Computed values

MoNCl3 (P42nm, tetragonal) by rev-vdW-DF2 -> unit-cell volume (20 atoms) 456.4 Å³, volume per atom 22.82 Å³
Th4Pd15Cd (P4/mmm, tetragonal) by DFT-r2SCAN -> conventional cell volume (20 atoms) 359.2 Å³
Be4Cl3F5 (P1, triclinic) by DFT-r2SCAN -> cell volume 193.0 Å³, number of atoms in the cell 12
In2Ag2SnSb (P4mm) by HISS+SOC -> unit cell volume (6 atoms) 144.6 Å³
Be4Mn2B2O11 (Cc, monoclinic) by DFT-HSE06 -> volume of the conventional unit cell (76 atoms) 584.4 Å³
K8Ge3V13O40 (P1, triclinic) by r2SCAN+U -> cell volume V 919.7 Å³, number of atoms in the cell 64
ZrNb3Mn6Si2 (P3m1, trigonal) by DFT-r2SCAN -> unit cell volume (Z = 1) 172.0 Å³
CsLiMgTe2 (I-4m2) by HSEsol -> cell volume (10 atoms) 326.7 Å³
cubic perovskite PbSnO3 by PW91 -> conventional cell volume 69.66 Å³, number of atoms in the cell 5
LiCoC4O4 (P-43m, cubic) by r2SCAN+rVV10 -> conventional cell volume 169.3 Å³, number of atoms in the cell 10
BaZnO2 (Cmcm) by DFT-HSE06 -> unit-cell volume (16 atoms) 248.2 Å³
PbYCl5 (C2/c, monoclinic) by r2SCAN+rVV10 -> unit cell volume (28 atoms) 875.3 Å³, volume per atom 31.26 Å³
CoNi12Cu3 (P4/mmm, tetragonal) by EAM (force field) -> unit cell volume (Z = 1) 177.3 Å³
SrMg2I6 (C2/m) by r2SCAN+D3(BJ) -> unit cell volume 691.3 Å³, number of formula units Z 2
IrSiS (P21/c, monoclinic) by PET-MAD-S 1.6 (machine-learned potential) -> unit cell volume 191.4 Å³, number of atoms in the cell 12
KAgF2 (P63/mmc) by DFT-PBEsol -> conventional cell volume (Z = 2) 129.5 Å³
Ga3NPSb (P3m1) by r2SCAN+SOC -> unit cell volume 118.6 Å³, number of formula units Z 1
CsTa3Se6 (P-62m, hexagonal) by DFT-r2SCAN -> unit cell volume 293.8 Å³, number of atoms in the cell 10, volume per atom 29.38 Å³
Ac2Ru2Al (Cmce, orthorhombic) by DFT-r2SCAN -> conventional cell volume (Z = 4) 474.6 Å³, volume per atom 23.73 Å³
WMoS4 (P-6m2) by optB88-vdW -> volume of the unit cell (6 atoms) 109.6 Å³, volume per atom 18.27 Å³
Sc4GeTe3 (Pm-3m, cubic) by DFT-r2SCAN -> cell volume 195.2 Å³, number of formula units Z 1, volume per atom 24.40 Å³
ordered Cs0.5K0.5RbZrF6 (P3m1, trigonal) by vdW-DF -> cell volume 344.6 Å³, number of atoms in the cell 18, volume per atom 19.14 Å³
ordered HfTi0.5Zr1.5N2 (Cm, monoclinic) by PW91 -> volume of the conventional unit cell 279.6 Å³, number of atoms in the cell 20
Sr2Ag3GaSn4 (P-4m2) by DFT-r2SCAN -> cell volume V (10 atoms) 253.4 Å³, volume per atom 25.34 Å³